Computed values

We ran r2SCAN+rVV10 with HSE06 band edges on the AlAs(110)/BP(110) interface and found that its valence offset (film less substrate) is -0.57 eV and its conduction offset (film less substrate) is -0.55 eV.
When SrTaO2N (space group Pmn21) is calculated with r2SCAN meta-GGA, the electron density of states mass is 0.54 m_e, the effective density of conduction states at 300 K is 1e+19 per cm³, the distance to the next conduction band is 0.16 eV, the hole mass is 0.85 m_e, the hole density of states mass is 2.4 m_e and the effective density of valence states at 300 K is 9.5e+19 per cm³.
When Hf3Rh4Ag (space group R-3m) is calculated with r2SCAN meta-GGA (remark: elastically unstable), the density is 13.2 g/cm³.
We ran r2SCAN with HSE06 band edges on PtSi3 deposited on a-ZrO2 (remark: a learned potential made the glass; doubtful) and found that its hole barrier is 4.03 eV.
When ZrSe5 (space group Cmcm) is calculated with r2SCAN + SOC (remark: The undoped crystal's own electrons and holes change the coefficient by 10 μV/K or more up to 10¹⁸ per cm³ at 300 K, up to 10¹⁹ at 600 K and up to 10²⁰ at 900 K, and the second set's often at heavier doping and lower temperature too. Those values, of which some even have their sign reversed, hang on the gap, and on giving electrons and holes the same relaxation time. r2SCAN usually makes a gap too narrow. HSE06 gives these bands a gap of 0.19 eV), the undoped Seebeck coefficient with scattering by density of states (300 K) is -5 μV/K, the undoped Seebeck coefficient with scattering by density of states (600 K) is 17 μV/K and the undoped Seebeck coefficient with scattering by density of states (900 K) is 21 μV/K.
When the W6Ni7(10-11) surface (space group R-3m) (8.0 Å thin film) is calculated with r2SCAN meta-GGA, the surface energy is 3.2 J/m2.
We ran HSE06 hybrid DFT on SrSnBi (space group Cm) and found that its calculated band gap is 0.0 eV.
We ran r2SCAN+U+rVV10 on AgCu2Br6 (space group C2/c) and found that its site moments (Ag) is -0.05 μB and its site moments (Cu) is 0.25 μB.
When EuYSi4N7 (space group P63mc) is calculated with r2SCAN+U, the mean spins with what they induce (Eu) is 7 μB.
We ran HSE06 hybrid DFT on TaV2O6 (space group P1) and found that its free path beyond which half of the heat is carried at 300 K by the Boltzmann equation in HSE06 is 56.5 nm and its share of the heat-carrying phonons' scattering that is by four-phonon collisions at 300 K by the Boltzmann equation in HSE06 is 2.7 %.
When a (11-20)-oriented film of KRhF6 (approximately 8 Å thick) is calculated with HSE06 hybrid DFT, the largest spin moment on one atom is 1.196 μB.
When NiPtCuGa (space group Pmmm) is calculated with PBEsol + SOC, the resistivity at 300 K is 13 μΩ cm.
We ran DFT (PBEsol) on HfNb2N (space group P4/nmm) and found that its shear modulus (Hill average) is 64.80 GPa, its Young's modulus (Hill average) is 176.3 GPa, its elastic constant C11 is 290.0 GPa, its elastic constant C12 is 166.7 GPa, its elastic constant C13 is 163.3 GPa and its elastic constant C33 is 327.7 GPa.
We ran DFT-LDA on ordered Ta1.5Nb0.5W (space group P4/mmm) and found that its volume is 17 Å³/atom.
We ran DD-RSH-CAM on antisite Cu on the Sr sublattice (Cu_Sr) in SrCuAs (space group P63/mmc) and found that its transition level above valence band (0/-1) is 0.00 eV and its transition level below conduction band (0/-1) is 0.64 eV.
We ran r2SCAN+rVV10 on InBi (indium monobismuthide) (space group Fm-3m) and found that its states at the Fermi level is 0.61 per eV per atom.
When Fe3PdPt2 (space group Imma) is calculated with r2SCAN meta-GGA, the sizes of spin moments (with spin-orbit coupling, Fe) is 3.27 μB, the sizes of spin moments (with spin-orbit coupling, Pd) is 0.36 μB, the sizes of spin moments (with spin-orbit coupling, Pt) is 0.41 μB and the net spin moment (with spin-orbit coupling) is 10.59 μB per formula unit.
When ordered InAs0.5P0.5 (space group P-4m2) is calculated with r2SCAN+rVV10, the electron density of states mass is 0.045 m_e, the effective density of conduction states at 300 K is 2.4e+17 per cm³, the distance to the next conduction band is 1.21 eV, the hole mass is 0.45 m_e, the hole density of states mass is 1.2 m_e and the effective density of valence states at 300 K is 3.2e+19 per cm³.
When CaYPdGa (space group F-43m) is calculated with r2SCAN meta-GGA, the nearest neighbours (Ca–Ga) is 3.07 Å, the nearest neighbours (Ca–Pd) is 3.07 Å and the nearest neighbours (Y–Pd) is 3.07 Å.
We ran MACE-MPA-0 (machine-learned potential) on LuAuOSe (space group Cmme) and found that its lowest optical phonon at the zone centre (negative if imaginary) is 19.34 cm⁻¹.
When Ni3AlSn (space group Pm) is calculated with r2SCAN meta-GGA, the formation energy is -0.4 eV/atom.
We ran r2SCAN+rVV10 on LaHO (space group P4/nmm) and found that its calculated band gap is 2.7 eV.
We ran a fit to the RPA's screening (on r2SCAN's bands) on thortveitite-type Sc2Ge2O7 (space group C2/m) and found that its inverse range of the screening is 1.41 Å⁻¹.
We ran PET-OMAD-S (machine-learned potential) on rock-salt InP (space group Fm-3m) and found that its shear modulus (Hill average) is 37.85 GPa, its Young's modulus (Hill average) is 98.11 GPa, its elastic constant C11 is 171.4 GPa, its elastic constant C12 is 34.64 GPa, its elastic constant C44 is 24.91 GPa and its Poisson's ratio (Hill average) is 0.296. As measured, InP (F-43m) has a shear modulus of 34 GPa and a Young's modulus of 89 GPa. As measured, InP (zincblende, F-43m) has a Poisson's ratio of 0.369 (single crystal, 300 K, stress and transverse strain within {111} plane, from measured elastic constants, ultrasonic wave velocities).